Computed values

dielectric-dependent PBE0 predicts that amorphous Ti0.9Hf0.1O1.22N0.52 on GaN (remark: a learned potential made the glass) has a computed forbidden gap width of the dielectric of 3.217 eV.
dielectric-dependent PBE0 predicts that a-Al0.8B0.2O1.5 on single-layer MoS2 (remark: a learned potential made the glass; this method failed its lab check) has a computed forbidden gap width of the dielectric of 7.682 eV.
dielectric-dependent PBE0 predicts that a-SiO0.44N1.04 on GaN (remark: a learned potential made the glass) has a computed forbidden gap width of the dielectric of 5.788 eV.
dielectric-dependent PBE0 gives a-HfTiO4 on Ge (remark: a learned potential made the glass; this method failed its lab check) a computed forbidden gap width of the dielectric of 5.127 eV.
dielectric-dependent PBE0 predicts that a-Hf0.8Al0.2O1.16N0.5 on InGaAs2 (remark: a learned potential made the glass; this method failed its lab check) has a computed forbidden gap width of the dielectric of 4.319 eV.
dielectric-dependent PBE0 gives a-Nb0.7La0.3O2.2 on 4H-SiC (remark: a learned potential made the glass) a computed forbidden gap width of the dielectric of 5.403 eV.
dielectric-dependent PBE0 gives a-Zr0.7Y0.3O1.85 on 4H-SiC (remark: a learned potential made the glass) a computed forbidden gap width of the dielectric of 5.777 eV.
dielectric-dependent PBE0 predicts that a-Ta0.9Y0.1O2.4 on single-layer WS2 (remark: a learned potential made the glass; this method failed its lab check) has a computed forbidden gap width of the dielectric of 5.567 eV.
dielectric-dependent PBE0 gives a-Hf0.8Ga0.2O1.9 on GaN (remark: a learned potential made the glass) a computed forbidden gap width of the dielectric of 5.72 eV.
dielectric-dependent PBE0 gives a-Ta0.9Al0.1O2.4 on Si (remark: a learned potential made the glass; this method failed its lab check) a computed forbidden gap width of the dielectric of 5.748 eV.
dielectric-dependent PBE0 gives a-Y0.7P0.3O1.8 on 4H-SiC (remark: a learned potential made the glass) a computed forbidden gap width of the dielectric of 7.06 eV.
dielectric-dependent PBE0 gives a-Si0.7P0.3O2.15 on GaN (remark: a learned potential made the glass) a computed forbidden gap width of the dielectric of 9.370 eV.
dielectric-dependent PBE0 predicts that a-Al0.6Hf0.4O1.7 on 4H-SiC (remark: a learned potential made the glass) has a computed forbidden gap width of the dielectric of 6.811 eV.
dielectric-dependent PBE0 gives amorphous Ga0.9B0.1O1.5 on 4H-SiC (remark: a learned potential made the glass) a computed forbidden gap width of the dielectric of 5.128 eV.